Calculated properties

[DFT-r2SCAN] rhombohedral SrCo₃Si₇ (space group R3̄c, No. 167): energy above the convex hull = 175 meV per atom, cohesive energy of the solid = 4.68 eV atom⁻¹, total DOS at the Fermi energy = 0.24 per eV per atom, γ_bare = 6.3 mJ/(mol K²), ρ = 5.07 g/cm3
[DFT-r2SCAN] rhombohedral Th₂Ni₇ (space group R3̄m, No. 166): energy above the convex hull = 0.0 meV per atom, cohesive energy of the solid = 5.32 eV atom⁻¹, total DOS at the Fermi energy = 0.75 per eV per atom, γ_bare = 15.93 mJ/(mol K²), ρ = 11.17 g/cm3, formation energy with SOC = -0.388 eV atom⁻¹
[r2SCAN+rVV10] trigonal LaZnSb (space group P3m1, No. 156): energy above the convex hull = 123 meV per atom, cohesive energy of the solid = 3.81 eV atom⁻¹, total DOS at the Fermi energy = 0.02 per eV per atom, γ_bare = 0.18 mJ/(mol K²), ρ = 6.89 g/cm3, formation energy with SOC = -0.909 eV atom⁻¹
[DFT-r2SCAN] Ti6Sn2O (space group I4/mmm): energy above the convex hull = 63 meV per atom, cohesive energy of the solid = 5.04 eV atom⁻¹, total DOS at the Fermi energy = 0.70 per eV per atom, γ_bare = 14.94 mJ/(mol K²), ρ = 6.16 g/cm3, formation energy with SOC = -0.880 eV atom⁻¹
[DFT-r2SCAN] orthorhombic LaCu₁₀Ag (space group Pmmm, No. 47): energy above the convex hull = 75 meV per atom, cohesive energy of the solid = 3.83 eV atom⁻¹, total DOS at the Fermi energy = 0.30 per eV per atom, γ_bare = 8.4 mJ/(mol K²), ρ = 8.47 g/cm3
[DFT-r2SCAN] orthorhombic Ba₂PtSn₃ (space group Fmmm, No. 69): energy above the convex hull = 28 meV per atom, cohesive energy of the solid = 4.06 eV atom⁻¹, total DOS at the Fermi energy = 0.49 per eV per atom, γ_bare = 6.90 mJ/(mol K²), ρ = 6.90 g/cm3, formation energy with SOC = -0.792 eV atom⁻¹
[DFT-r2SCAN] orthorhombic La₆Pd₅Pt (space group Immm, No. 71): energy above the convex hull = 83 meV per atom, cohesive energy of the solid = 4.98 eV atom⁻¹, total DOS at the Fermi energy = 0.78 per eV per atom, γ_bare = 22.0 mJ/(mol K²), ρ = 8.76 g/cm3, formation energy with SOC = -0.830 eV atom⁻¹
[DFT-r2SCAN] tetragonal W₂FeIr₉ (space group P4/mmm, No. 123): energy above the convex hull = 0.0 meV per atom, cohesive energy of the solid = 7.35 eV atom⁻¹, total DOS at the Fermi energy = 0.34 per eV per atom, γ_bare = 9.7 mJ/(mol K²), ρ = 20.82 g/cm3, formation energy with SOC = -0.286 eV atom⁻¹